Calculated properties

formula  symmetry  case  method  remark  result  measured
Ca3ScSe4  P4/mmm, #123  -  r²SCAN  -  nearest neighbours (Sc–Se) 2.79 Å; nearest neighbours (Ca–Se) 2.86 Å  -
Ni2B  Pnma, #62  (001) surface plane, film 12.5 angstroms in thickness  r²SCAN+rVV10  -  surface energy 2.7 J/m2  -
amorphous Ge10Se54Te36  -  -  r²SCAN with HSE06's shift  a learned potential made the glass  refractive index at 1550 nm 3.512  -
CrRhPt  I4mm, #107  -  r²SCAN  -  interband ε2 (0.5 eV) 114; interband ε2 (0.75 eV) 88; interband ε2 (1 eV) 73; interband ε2 (1.25 eV) 60; interband ε2 (1.5 eV) 50; interband ε2 (2 eV) 33  -
chalcopyrite ZnSiAs2  I-42d, #122  -  HSE  -  calculated band gap 1.8 eV  band gap = 1.74 eV (chalcopyrite, 300 K)
Cs2KLi2I5  Pnma  -  r²SCAN  -  bulk modulus 9 GPa  -
AlTi4N3(0001)/Ge2Sb2Te5(0001)  -  -  r²SCAN+rVV10  this method failed a lab check: work of separation  work of separation 1.97 J/m²  -
ScMnF5  C2/c  -  HSE  -  calculated widest gap near the Fermi level 5.465 eV; calculated gap between filled and empty levels 5.465 eV; largest spin moment on one atom 4.375 μB  -
TiP2S6  Fdd2  -  r²SCAN  -  electrons per atom (filled shells, Ti 3d) 2.6; band centre from the valence band top (filled shells, Ti 3d) -2.38 eV; electrons per atom (filled shells, P 3p) 2.9; electrons per atom (filled shells, S 3p) 4.5; band centre from the valence band top (filled shells, S 3p) -2.24 eV  -
BeSe  P42/mnm  (110) surface, ending in half a plane of Be2Se2 over Be, from the bulk band edges  HSE  -  surface electron affinity 2.7 eV  -
P63/mmc LaSeF(10-10) on P4/nmm AcOCl(001)  -  -  r²SCAN+rVV10  -  work of separation 0.716 J/m²; shortest distance across 2.53 Å; interface dipole 0.0545 eV  -
C19H16AuClN2  Cc, #9  -  r²SCAN+rVV10  -  calculated least direct gap 3.06 eV; calculated band gap with spin-orbit coupling 3.00 eV  -